* AuCuSn₂ (Imm2): PET-OMat-S (machine-learned potential) cell volume V (Z = 4) 347.2 Å³
* CuInSe2 (P3m1): PET-MAD-S 1.6 (machine-learned potential) volume of the conventional unit cell (4 atoms) 98.15 Å³, volume per atom 24.54 Å³
* Ni3AuSb8 (R-3): r2SCAN+rVV10 cell volume V (hexagonal axes) 767.1 Å³, number of formula units Z 3, volume per atom 21.31 Å³
* YSc2 (R-3m): optPBE-vdW cell volume (hexagonal axes, 9 atoms) 241.8 Å³
* Fe₃Ir₄Si (I4/mmm): PET-OMat-S (machine-learned potential) unit cell volume 212.1 Å³, number of formula units Z 2
* hcp TcH: r2SCAN meta-GGA conventional cell volume 31.88 Å³, number of formula units Z 2
* Nb4Au (Fmmm): PET-OMat-S (machine-learned potential) cell volume V 362.8 Å³, number of atoms in the cell 20
* GaN (P6₃/mmc): PBE+D2 unit cell volume (Z = 2) 59.93 Å³
* Ba₄PdAu (C2/c): DFT (PBEsol) conventional cell volume (24 atoms) 1056 Å³
* CdSnSb₂ (P3m1): DFT (PBEsol) unit-cell volume 137.6 Å³, number of atoms in the cell 4
* In₈C (P3̄m1): r2SCAN meta-GGA unit cell volume 1461 Å³, number of atoms in the cell 54
* B₇C₂N₇ (Cm): r2SCAN meta-GGA cell volume 1486 Å³, number of atoms in the cell 160
* Hf2Au (I4/mmm): rVV10 cell volume (Z = 2) 125.5 Å³, volume per atom 20.92 Å³
* MnAl6Ga2 (P-62m): MACE-MPA-0 (machine-learned potential) unit cell volume 138.6 Å³, number of formula units Z 1
* PdGa2O5 (C2/m): r2SCAN meta-GGA cell volume V 1787 Å³, number of formula units Z 20
* Lu₂Tc₂O₇ (Fd3̄m): r2SCAN meta-GGA unit cell volume 1037 Å³, number of atoms in the cell 88